DFT results

At the r2SCAN+U level, W$_2$AlCoO$_8$ (#2) shows a bulk modulus of 192 GPa. At the r2SCAN level, Fe$_3$Mg$_2$Si$_3$N$_8$ (#81) shows a bulk modulus of 189 GPa. At the r2SCAN level, AuSbF$_6$ (#225) (remark: has imaginary modes; without LO-TO splitting) shows a top optical phonon of 609 cm-1. At the PBEsol level, ScGe2InSeS4 (Cm) (remark: without LO-TO splitting) shows a top optical phonon of 290 cm-1. At the r2SCAN shifted to the HSE06 gap level, CuBaP (#198) shows a direct absorption at 589 nm of 24 per μm and an efficiency of an ideal solar cell 0.5 μm thick by direct absorption of 23.4 %. According to PBEsol, FeCuCaGe$_2$ (#119) (remark: not the ground state) has a volume of 17 Å³/atom. At the AM05 level, BaCuGe2 (R-3m) (on the lattice of BaPdGe2) shows a mean Fermi velocity of 5.603 10⁵ m/s. According to r2SCAN+rVV10 shifted to the HSE06 gap, ordered LiBaSb$_{0.5}$As$_{0.5}$ (#187) has a computed onset above band gap of 0.18 eV, an onset of direct absorption at 10 per μm of 2.09 eV, a direct absorption at 589 nm of 11 per μm and an efficiency of an ideal solar cell 0.5 μm thick by direct absorption of 26.6 %.